* amorphous Zn0.4Ga0.36Al0.24O1.3: r²SCAN (remark: a learned potential made the glass) total dielectric constant (electronic + ionic) 10.918
* amorphous Si0.71Ca0.29OxNy (N/(N+O) = 0.44): r²SCAN (remark: a learned potential made the glass) total dielectric constant (electronic + ionic) 8.697
* amorphous Hf0.57Si0.34Sc0.09O1.955: r²SCAN (remark: a learned potential made the glass) total dielectric constant (electronic + ionic) 13.233
* amorphous B0.64Zn0.36O1.32: r²SCAN (remark: a learned potential made the glass) total dielectric constant (electronic + ionic) 6.866
* amorphous As43Ge12Se45: r²SCAN (remark: a learned potential made the glass) total dielectric constant (electronic + ionic) 10.6
* amorphous Si37Ge8Se55: r²SCAN (remark: a learned potential made the glass) total dielectric constant (electronic + ionic) 8.544
* amorphous Hf0.86Y0.14O1.93: r²SCAN (remark: a learned potential made the glass) total dielectric constant (electronic + ionic) 20.511
* amorphous Ti0.47Zn0.34Nb0.19O1.755: r²SCAN (remark: a learned potential made the glass) total dielectric constant (electronic + ionic) 25.201
* amorphous Al47Y27Si26 oxynitride with 31% N: r²SCAN (remark: a learned potential made the glass) total dielectric constant (electronic + ionic) 11.362